Calculated properties

SevenNet-l3i5 (machine-learned potential) gives In4NSb3 in P-4m2 a volume of the unit cell (Z = 1) of 239.4 Å³ and a volume per atom of 29.92 Å³.